triclinic Mn-Ga-Al compound Mn4GaAl (P-1), (010) surface, a half-occupied layer of Al termination above Mn by r2SCAN → out-of-plane displacement of outer aluminum atoms (positive away from the slab centre) -0.07 angstrom
CaAs2O6 (P-31m), (10-10) surface, ending in 2 O over As by r2SCAN → out-of-plane displacement of outer oxygen atoms (positive away from the slab centre) 0.32 angstrom
SrP7 (P21/c), (10-1) surface, ending in Sr over P by r2SCAN → out-of-plane displacement of outer strontium atoms (positive away from the slab centre) -0.44 angstrom
tetragonal Y-Hf-Ru compound YHfRu2 (P4/mmm), (100) surface, a half-occupied layer of Ru termination above YHf by r2SCAN → out-of-plane displacement of outer ruthenium atoms (positive away from the slab centre) -0.34 angstrom
CsMgBr3 (P63/mmc), (10-10) surface, ending in CsBr over 2 Br by r²SCAN+rVV10 → out-of-plane displacement of outer bromine atoms (positive away from the slab centre) 0.01 angstrom, out-of-plane displacement of outer cesium atoms (positive away from the slab centre) -0.26 angstrom
triclinic Cd2P2O7 (P-1), (001) surface, 2 O termination above CdO by r2SCAN → out-of-plane displacement of outer oxygen atoms (positive away from the slab centre) -0.07 angstrom
tetragonal titanium tantalum oxide TiTaO4 (I41md), (100) surface, O termination above TiTaO2 by r²SCAN+U → out-of-plane displacement of outer oxygen atoms (positive away from the slab centre) -0.03 angstrom
tetragonal lead fluoride PbF4 (I4/mmm), (001) surface, F termination above PbF2 by r²SCAN+rVV10 → out-of-plane displacement of outer fluorine atoms (positive away from the slab centre) -0.02 angstrom
orthorhombic titanium niobium silicide Ti2NbSi6 (C222), (010) surface, a half-occupied layer of Nb termination above 2 Si by r2SCAN → out-of-plane displacement of outer niobium atoms (positive away from the slab centre) -0.24 angstrom
tetragonal La-Mg-Ni compound La2MgNi2 (P4/mbm), (201) surface, Ni termination above La by r2SCAN → out-of-plane displacement of outer nickel atoms (positive away from the slab centre) -0.39 angstrom
orthorhombic molybdenum cobalt boride MoCo2B4 (Immm), (011) surface, B termination above B and Co by r2SCAN → out-of-plane displacement of outer boron atoms (positive away from the slab centre) -0.14 angstrom
V3GeN (Cmcm), (130) surface, ending in Ge over 3 V by r2SCAN → out-of-plane displacement of outer germanium atoms (positive away from the slab centre) 0.16 angstrom
tetragonal Mo5B2P (I4/mcm), (101) surface, a half-occupied layer of P termination above Mo by r2SCAN → out-of-plane displacement of outer phosphorus atoms (positive away from the slab centre) -0.08 angstrom
kermesite (Sb2OS2), (10-1) surface, S termination above S and 2 Sb by r²SCAN+rVV10 → out-of-plane displacement of outer sulfur atoms (positive away from the slab centre) 0.00 angstrom
α-BaZr(PO4)2, (101) surface, O termination above O and 2 O by r2SCAN → out-of-plane displacement of outer oxygen atoms (positive away from the slab centre) -0.30 angstrom
pyrite-type MnTe2, (100) surface, a half-occupied layer of Mn termination above Te by r²SCAN+rVV10 → out-of-plane displacement of outer manganese atoms (positive away from the slab centre) -2.21 angstrom